First-principles data

With r2SCAN, we obtain for Au₃Pd₆Fe (P2₁/m) a formation enthalpy of -0.13 eV/atom.